At the PET-MAD-S 1.6 (machine-learned potential) level, In2Ga4AlSb7 (R3m) (+1.5% biaxial strain in the (11-20) plane) shows an atomic volume of 31.4 A^3/atom.
At the r2SCAN+rVV10 level, K2LaPmTe4 (P2/m, no. 10) shows an atomic volume of 37.4 A^3/atom.